## TaSbO5 in I4mm
GGA-PBEsol results
volume of the conventional unit cell (Z = 2): 259.9 Å³